DFT results

r²SCAN+rVV10 with HSE06 band edges predicts that the rhombohedral Ga2O3(0001)/zinc-blende AlSb(111)B heterointerface has a valence offset (film less substrate) of -3.74 eV and a conduction offset (film less substrate) of -0.66 eV. HSE06 hybrid DFT gives F-43m AlAs(110) on I-42d CdSnP2(110) (remark: not checked against measurements) a valence offset (film less substrate) of -0.24 eV and a conduction offset (film less substrate) of 0.53 eV. r²SCAN+rVV10 with HSE06 band edges gives the tetragonal SnO2(110)/tetragonal Ca4Sb2O(001) heterointerface a valence offset (film less substrate) of -3.50 eV and a conduction offset (film less substrate) of -2.01 eV. r²SCAN+rVV10 with HSE06 band edges predicts that the hexagonal SrP(10-10)/sillenite Bi12SiO20(110) heterointerface has a valence offset (film less substrate) of 2.43 eV and a conduction offset (film less substrate) of 0.195 eV. r²SCAN+rVV10 with HSE06 band edges gives the cubic BaSnO3(110)/2H-AgAlO2(10-10) heterointerface a valence offset (film less substrate) of -1.85 eV and a conduction offset (film less substrate) of -2.14 eV. r²SCAN+rVV10 with HSE06 band edges predicts that the orthorhombic Sb2S3(100)/tetragonal SrHCl(001) heterointerface has a valence offset (film less substrate) of 1.12 eV and a conduction offset (film less substrate) of -2.13 eV. r²SCAN+rVV10 with HSE06 band edges gives the orthorhombic Ag3AsS4(010)/trigonal SnSe2(0001) heterointerface a valence offset (film less substrate) of 0.61 eV and a conduction offset (film less substrate) of 0.93 eV. r²SCAN+rVV10 with HSE06 band edges gives Fd-3m Ge(100) on P-4m2 HgCdTe2(001) [zincblende (100)] a valence offset (film less substrate) of 0.70 eV and a conduction offset (film less substrate) of 0.94 eV. r²SCAN+rVV10 with HSE06 band edges gives the tetragonal RbAgO(101)/orthorhombic ScAlN2(100) [wurtzite (11-20)] heterointerface a valence offset (film less substrate) of 0.939 eV and a conduction offset (film less substrate) of -0.390 eV. r²SCAN+rVV10 with HSE06 band edges gives the cubic InAs(110)/cubic HfPdSn(110) heterointerface a valence offset (film less substrate) of -0.54 eV and a conduction offset (film less substrate) of -0.83 eV. r²SCAN+rVV10 with HSE06 band edges gives the hexagonal InN(10-10)/monoclinic AlGa3N4(010) [wurtzite (11-20)] heterointerface a valence offset (film less substrate) of 0.83 eV and a conduction offset (film less substrate) of -2.22 eV. r²SCAN+rVV10 with HSE06 band edges gives the orthorhombic RuP2(010)/cubic AlP(111)A heterointerface a valence offset (film less substrate) of 0.16 eV and a conduction offset (film less substrate) of -1.06 eV. r²SCAN+rVV10 with HSE06 band edges gives the zinc-blende ZnTe(110)/hexagonal BeO(11-20) heterointerface a valence offset (film less substrate) of 3.24 eV and a conduction offset (film less substrate) of -4.32 eV. r²SCAN+rVV10 with dielectric-dependent hybrid r²SCAN band edges predicts that the tetragonal CuInS2(110)/tetragonal InGaP2(112) [zincblende (110)] heterointerface, lattice match 2 (remark: not checked against measurements) has a valence offset (film less substrate) of 0.05 eV and a conduction offset (film less substrate) of -0.69 eV. r²SCAN+rVV10 with HSE06 band edges predicts that the cubic PrN(100)/monoclinic BiVO4(010) heterointerface (remark: 4f levels left out) has a valence offset (film less substrate) of 2.94 eV and a conduction offset (film less substrate) of 0.215 eV. r²SCAN+rVV10 with HSE06 band edges predicts that P63mc ZnO(0001)A on P-3m1 SnS2(0001) has a valence offset (film less substrate) of -0.91 eV and a conduction offset (film less substrate) of -0.67 eV. r²SCAN+rVV10 with HSE06 band edges predicts that the half-Heusler VFeSb(110)/tetragonal HgCdTe2(100) [zincblende (110)] heterointerface has a valence offset (film less substrate) of 0.04 eV and a conduction offset (film less substrate) of 1.05 eV. r²SCAN+rVV10 with HSE06 band edges gives the rhombohedral BiAlO3(11-20)/cubic GaP(110) heterointerface a valence offset (film less substrate) of -2.21 eV and a conduction offset (film less substrate) of -0.739 eV. r²SCAN+rVV10 with HSE06 band edges predicts that the trigonal SnSe2(0001)/orthorhombic SiS2(110) heterointerface has a valence offset (film less substrate) of 0.467 eV and a conduction offset (film less substrate) of -2.14 eV. r²SCAN+rVV10 predicts that the chalcopyrite MgGeP2(101)/tetragonal AgAlS2(101) heterointerface, lattice match 2 (remark: this method missed its lab check) has a valence offset (film less substrate) of 0.19 eV and a conduction offset (film less substrate) of -0.65 eV. r²SCAN+rVV10 with HSE06 band edges gives the tetragonal InGaP2(100) [zincblende (110)]/cubic GaP(110) heterointerface (remark: not checked against measurements) a valence offset (film less substrate) of 0.21 eV and a conduction offset (film less substrate) of -0.22 eV. r²SCAN+rVV10 with HSE06 band edges gives the hexagonal AlN(11-20)/trigonal SiO2(10-10) heterointerface a valence offset (film less substrate) of 2.52 eV and a conduction offset (film less substrate) of 0.30 eV. r²SCAN+rVV10 with HSE06 band edges predicts that the trigonal GeO2(10-11)/anti-Ruddlesden–Popper Ca4Bi2O(001) heterointerface has a valence offset (film less substrate) of -4.44 eV and a conduction offset (film less substrate) of 0.0689 eV. r²SCAN+rVV10 with HSE06 band edges gives the SiO2(101) (P4_12_12)/hexagonal GaS(0001) heterointerface a valence offset (film less substrate) of -2.64 eV and a conduction offset (film less substrate) of 2.63 eV.